Calculated properties

compound	symmetry	case	theory	remark	(3+/+) transition level above the valence band [eV]	(3+/+) transition level below the conduction band [eV]
KScO2	R-3m	interstitial Sc	r2SCAN with HSE06 band edges	further charges may be stable	3.89	1.47